DFT results

* tetragonal SrAg2GaS4 (space group I-42m, no. 121): r2SCAN resistivity times mean free path along worst axis 51.9 ×10⁻¹⁶ Ω m²
* tetragonal Sr2Pt7GaP3 (space group I-4m2, no. 119): r2SCAN resistivity times mean free path along worst axis 367 ×10⁻¹⁶ Ω m²
* tetragonal CaFe4Al8 (space group I4/mmm, no. 139): r2SCAN resistivity times mean free path along worst axis 23.4 ×10⁻¹⁶ Ω m², spin polarisation of current 9 %
* trigonal La2Ni4InAl (space group P-3m1, no. 164): r2SCAN resistivity times mean free path along worst axis 18.0 ×10⁻¹⁶ Ω m²
* tetragonal TbCuSb2 (space group P4/nmm, no. 129): r2SCAN resistivity times mean free path along worst axis 63.2 ×10⁻¹⁶ Ω m²
* orthorhombic NdMnSi2 (space group Cmcm, no. 63): r2SCAN resistivity times mean free path along worst axis 61.2 ×10⁻¹⁶ Ω m²
* orthorhombic ScCoGe3 (space group Cmmm, no. 65): r2SCAN resistivity times mean free path along worst axis 28.2 ×10⁻¹⁶ Ω m²
* orthorhombic CaMg2Ga10 (space group Fmmm, no. 69): r2SCAN resistivity times mean free path along worst axis 12.0 ×10⁻¹⁶ Ω m²
* tetragonal Sc4Mg3Cu (space group P4/mmm, no. 123): r2SCAN resistivity times mean free path along worst axis 28.3 ×10⁻¹⁶ Ω m²
* LaNiSb3 (space group Pbcm): r2SCAN resistivity times mean free path along worst axis 349 ×10⁻¹⁶ Ω m²
* tetragonal MoNi2Si2 (space group P4/mbm, no. 127): r2SCAN resistivity times mean free path along worst axis 56.0 ×10⁻¹⁶ Ω m²
* CaNiSi3 (space group I4mm): r2SCAN resistivity times mean free path along worst axis 20.0 ×10⁻¹⁶ Ω m²